Task: estimate the r²SCAN result for the Mössbauer signal from 119Sn nuclei in SnNi$_2$Mg$_2$ (space group C2/c, No. 15).
Answer: isomer shift against CaSnO3 or SnO2 (Sn) 1.77 mm/s, quadrupole splitting (Sn) 1.21 mm/s, field gradient Vzz (Sn) -14.6 ×10²¹ V/m² and field gradient's asymmetry (Sn) 0.16